{"compound": "Ca2NiAu3Al4", "space_group": "P-4m2", "method": "r2SCAN", "convex hull distance ΔE_hull [meV atom⁻¹]": 94, "energy of cohesion [eV/atom]": 3.97, "electronic DOS g(EF) [per eV per atom]": 0.46, "bare Sommerfeld coefficient [mJ/(mol K²)]": 10.8, "crystal density [g/cm3]": 7.23, "E_form (SOC) [eV/atom]": -0.647}
{"compound": "Nb5WMo6", "space_group": "Immm", "method": "r2SCAN", "convex hull distance ΔE_hull [meV atom⁻¹]": 3, "energy of cohesion [eV/atom]": 6.28, "electronic DOS g(EF) [per eV per atom]": 0.53, "bare Sommerfeld coefficient [mJ/(mol K²)]": 14.9, "crystal density [g/cm3]": 10.26, "E_form (SOC) [eV/atom]": -0.122}
{"compound": "Rb2InNp3O12", "space_group": "C2/m", "method": "r2SCAN", "convex hull distance ΔE_hull [meV atom⁻¹]": 48, "energy of cohesion [eV/atom]": 5.47, "electronic DOS g(EF) [per eV per atom]": 0.59, "bare Sommerfeld coefficient [mJ/(mol K²)]": 25.0, "crystal density [g/cm3]": 6.06, "E_form (SOC) [eV/atom]": -2.684}
{"compound": "Sc2TaFe", "space_group": "Imm2", "method": "r2SCAN", "convex hull distance ΔE_hull [meV atom⁻¹]": 156, "energy of cohesion [eV/atom]": 5.08, "electronic DOS g(EF) [per eV per atom]": 0.66, "bare Sommerfeld coefficient [mJ/(mol K²)]": 6.20, "crystal density [g/cm3]": 7.36, "E_form (SOC) [eV/atom]": 0.088}
{"compound": "LaPd3P", "space_group": "Aea2", "method": "r2SCAN", "convex hull distance ΔE_hull [meV atom⁻¹]": 0.0, "energy of cohesion [eV/atom]": 4.91, "electronic DOS g(EF) [per eV per atom]": 0.19, "bare Sommerfeld coefficient [mJ/(mol K²)]": 2.20, "crystal density [g/cm3]": 8.66}
{"compound": "WNi6Au", "space_group": "P4/mmm", "method": "r2SCAN", "convex hull distance ΔE_hull [meV atom⁻¹]": 37, "energy of cohesion [eV/atom]": 4.91, "electronic DOS g(EF) [per eV per atom]": 0.38, "bare Sommerfeld coefficient [mJ/(mol K²)]": 7.12, "crystal density [g/cm3]": 12.79}
{"compound": "ErMn2Si2", "space_group": "I4/mmm", "method": "r2SCAN", "convex hull distance ΔE_hull [meV atom⁻¹]": 0.0, "electronic DOS g(EF) [per eV per atom]": 0.37, "bare Sommerfeld coefficient [mJ/(mol K²)]": 4.40, "crystal density [g/cm3]": 7.14, "net magnetisation without the 4f contribution [μB per formula unit]": 0.00}
{"compound": "Ca3Cu7Ge4", "space_group": "Imm2", "method": "r2SCAN", "convex hull distance ΔE_hull [meV atom⁻¹]": 62, "energy of cohesion [eV/atom]": 3.81, "electronic DOS g(EF) [per eV per atom]": 0.27, "bare Sommerfeld coefficient [mJ/(mol K²)]": 8.8, "crystal density [g/cm3]": 6.12}
{"compound": "La2Pd6SiB", "space_group": "R-3m", "method": "r2SCAN", "convex hull distance ΔE_hull [meV atom⁻¹]": 77, "energy of cohesion [eV/atom]": 5.11, "electronic DOS g(EF) [per eV per atom]": 0.69, "bare Sommerfeld coefficient [mJ/(mol K²)]": 16.4, "crystal density [g/cm3]": 8.77}
{"compound": "YGe3", "space_group": "Cmcm", "method": "r2SCAN", "convex hull distance ΔE_hull [meV atom⁻¹]": 43, "energy of cohesion [eV/atom]": 4.41, "electronic DOS g(EF) [per eV per atom]": 0.30, "bare Sommerfeld coefficient [mJ/(mol K²)]": 2.80, "crystal density [g/cm3]": 6.16}
{"compound": "SrCaN4", "space_group": "C2", "method": "r2SCAN", "convex hull distance ΔE_hull [meV atom⁻¹]": 27, "energy of cohesion [eV/atom]": 4.46, "electronic DOS g(EF) [per eV per atom]": 0.26, "bare Sommerfeld coefficient [mJ/(mol K²)]": 3.66, "crystal density [g/cm3]": 3.59}
{"compound": "Au4Zn3", "space_group": "I4/mmm", "method": "r2SCAN", "convex hull distance ΔE_hull [meV atom⁻¹]": 40, "energy of cohesion [eV/atom]": 2.76, "electronic DOS g(EF) [per eV per atom]": 0.28, "bare Sommerfeld coefficient [mJ/(mol K²)]": 4.55, "crystal density [g/cm3]": 14.34, "E_form (SOC) [eV/atom]": -0.172}
{"compound": "MgIr3Si7", "space_group": "R-3c", "method": "r2SCAN", "convex hull distance ΔE_hull [meV atom⁻¹]": 1, "energy of cohesion [eV/atom]": 5.60, "electronic DOS g(EF) [per eV per atom]": 0.26, "bare Sommerfeld coefficient [mJ/(mol K²)]": 6.8, "crystal density [g/cm3]": 8.14, "E_form (SOC) [eV/atom]": -0.521}
{"compound": "Sc4AsO2", "space_group": "Cccm", "method": "r2SCAN", "convex hull distance ΔE_hull [meV atom⁻¹]": 110, "energy of cohesion [eV/atom]": 5.72, "electronic DOS g(EF) [per eV per atom]": 0.47, "bare Sommerfeld coefficient [mJ/(mol K²)]": 7.70, "crystal density [g/cm3]": 3.81}
{"compound": "CuAsSe", "space_group": "Pnma", "method": "r2SCAN", "convex hull distance ΔE_hull [meV atom⁻¹]": 0.0, "energy of cohesion [eV/atom]": 3.27, "electronic DOS g(EF) [per eV per atom]": 0.09, "bare Sommerfeld coefficient [mJ/(mol K²)]": 0.63, "crystal density [g/cm3]": 5.62, "expt.": "CuAsSe (Pbcn): density 5.5 g/cm³ (single crystal, measured density)"}
{"compound": "AgRh2Te4", "space_group": "Fd-3m", "method": "r2SCAN+rVV10", "convex hull distance ΔE_hull [meV atom⁻¹]": 35, "energy of cohesion [eV/atom]": 3.92, "electronic DOS g(EF) [per eV per atom]": 0.41, "bare Sommerfeld coefficient [mJ/(mol K²)]": 6.79, "crystal density [g/cm3]": 7.74, "E_form (SOC) [eV/atom]": -0.377}
{"compound": "Zr2CoP", "space_group": "Amm2", "method": "r2SCAN", "convex hull distance ΔE_hull [meV atom⁻¹]": 22, "energy of cohesion [eV/atom]": 5.82, "electronic DOS g(EF) [per eV per atom]": 0.61, "bare Sommerfeld coefficient [mJ/(mol K²)]": 5.72, "crystal density [g/cm3]": 6.73}
{"compound": "Sr2MgGa2", "space_group": "C2/m", "method": "r2SCAN", "convex hull distance ΔE_hull [meV atom⁻¹]": 40, "energy of cohesion [eV/atom]": 2.59, "electronic DOS g(EF) [per eV per atom]": 0.73, "bare Sommerfeld coefficient [mJ/(mol K²)]": 8.65, "crystal density [g/cm3]": 3.92}
{"compound": "TaFeZn", "space_group": "R-3m", "method": "r2SCAN", "convex hull distance ΔE_hull [meV atom⁻¹]": 17, "energy of cohesion [eV/atom]": 4.80, "electronic DOS g(EF) [per eV per atom]": 0.48, "bare Sommerfeld coefficient [mJ/(mol K²)]": 3.39, "crystal density [g/cm3]": 12.04, "E_form (SOC) [eV/atom]": -0.107}
{"compound": "YCo2ZnGe2", "space_group": "P-3m1", "method": "r2SCAN", "convex hull distance ΔE_hull [meV atom⁻¹]": 61, "energy of cohesion [eV/atom]": 4.21, "electronic DOS g(EF) [per eV per atom]": 0.51, "bare Sommerfeld coefficient [mJ/(mol K²)]": 7.14, "crystal density [g/cm3]": 7.44}
{"compound": "LaPdGeSi2", "space_group": "I4mm", "method": "r2SCAN", "convex hull distance ΔE_hull [meV atom⁻¹]": 37, "energy of cohesion [eV/atom]": 4.95, "electronic DOS g(EF) [per eV per atom]": 0.23, "bare Sommerfeld coefficient [mJ/(mol K²)]": 2.65, "crystal density [g/cm3]": 6.51}
{"compound": "MgRhIr2", "space_group": "Imm2", "method": "r2SCAN", "convex hull distance ΔE_hull [meV atom⁻¹]": 0.0, "energy of cohesion [eV/atom]": 5.64, "electronic DOS g(EF) [per eV per atom]": 0.47, "bare Sommerfeld coefficient [mJ/(mol K²)]": 4.40, "crystal density [g/cm3]": 14.87, "E_form (SOC) [eV/atom]": -0.288}
{"compound": "Pd5Ag4Au", "space_group": "P4/mmm", "method": "r2SCAN", "convex hull distance ΔE_hull [meV atom⁻¹]": 20, "energy of cohesion [eV/atom]": 3.61, "electronic DOS g(EF) [per eV per atom]": 0.39, "bare Sommerfeld coefficient [mJ/(mol K²)]": 9.1, "crystal density [g/cm3]": 12.03, "E_form (SOC) [eV/atom]": -0.070}
{"compound": "SrYbCd2Bi4", "space_group": "I4mm", "method": "r2SCAN+rVV10", "convex hull distance ΔE_hull [meV atom⁻¹]": 5, "energy of cohesion [eV/atom]": 2.67, "electronic DOS g(EF) [per eV per atom]": 0.32, "bare Sommerfeld coefficient [mJ/(mol K²)]": 6.00, "crystal density [g/cm3]": 9.35, "E_form (SOC) [eV/atom]": -0.523}
{"compound": "CrSiTe4", "space_group": "C2/m", "method": "r2SCAN+rVV10", "convex hull distance ΔE_hull [meV atom⁻¹]": 93, "energy of cohesion [eV/atom]": 3.28, "electronic DOS g(EF) [per eV per atom]": 0.28, "bare Sommerfeld coefficient [mJ/(mol K²)]": 4.02, "crystal density [g/cm3]": 6.17, "E_form (SOC) [eV/atom]": -0.181}
{"compound": "Na2MnCrSe4", "space_group": "P2/m", "method": "r2SCAN", "convex hull distance ΔE_hull [meV atom⁻¹]": 3, "energy of cohesion [eV/atom]": 3.43, "electronic DOS g(EF) [per eV per atom]": 0.24, "bare Sommerfeld coefficient [mJ/(mol K²)]": 4.48, "crystal density [g/cm3]": 4.62}
{"compound": "YCu2F8", "space_group": "I422", "method": "r2SCAN", "convex hull distance ΔE_hull [meV atom⁻¹]": 93, "energy of cohesion [eV/atom]": 4.36, "electronic DOS g(EF) [per eV per atom]": 0.59, "bare Sommerfeld coefficient [mJ/(mol K²)]": 15.4, "crystal density [g/cm3]": 4.24}
{"compound": "Ru2ZnGe", "space_group": "Fm-3m", "method": "r2SCAN", "convex hull distance ΔE_hull [meV atom⁻¹]": 45, "energy of cohesion [eV/atom]": 4.63, "electronic DOS g(EF) [per eV per atom]": 0.85, "bare Sommerfeld coefficient [mJ/(mol K²)]": 8.04, "crystal density [g/cm3]": 10.59}
{"compound": "MgGa6Al5", "space_group": "C2/m", "method": "r2SCAN", "convex hull distance ΔE_hull [meV atom⁻¹]": 105, "energy of cohesion [eV/atom]": 2.99, "electronic DOS g(EF) [per eV per atom]": 0.36, "bare Sommerfeld coefficient [mJ/(mol K²)]": 10.1, "crystal density [g/cm3]": 4.72}
{"compound": "Sc6Ru7Al16", "space_group": "Fm-3m", "method": "r2SCAN", "convex hull distance ΔE_hull [meV atom⁻¹]": 11, "energy of cohesion [eV/atom]": 5.05, "electronic DOS g(EF) [per eV per atom]": 0.58, "bare Sommerfeld coefficient [mJ/(mol K²)]": 39.7, "crystal density [g/cm3]": 5.01}
{"compound": "Ag6Zn3Ga2", "space_group": "P-1", "method": "r2SCAN", "convex hull distance ΔE_hull [meV atom⁻¹]": 39, "energy of cohesion [eV/atom]": 2.48, "electronic DOS g(EF) [per eV per atom]": 0.25, "bare Sommerfeld coefficient [mJ/(mol K²)]": 6.5, "crystal density [g/cm3]": 9.05}
{"compound": "SrNi", "space_group": "P63/mmc", "method": "r2SCAN+rVV10", "convex hull distance ΔE_hull [meV atom⁻¹]": 8, "energy of cohesion [eV/atom]": 3.44, "electronic DOS g(EF) [per eV per atom]": 0.45, "bare Sommerfeld coefficient [mJ/(mol K²)]": 2.10, "crystal density [g/cm3]": 4.32}